Within PBEsol, TaGe (space group F-43m) is found to have a unit cell volume of 194.1 Å³ and a number of formula units Z of 4. Within PBEsol, RbCdYF6 (space group P312) is found to have a cell volume V of 179.2 Å³ and a number of formula units Z of 1. Within r2SCAN, hexagonal CuTaSe2 (space group P6_3mc) is found to have a conventional cell volume of 149.0 Å³ and a number of formula units Z of 2. Ga7AlSb8 (space group F-43m) was studied in r2SCAN+rVV10, where its unit-cell volume equals 1826 Å³ and its number of formula units Z equals 4.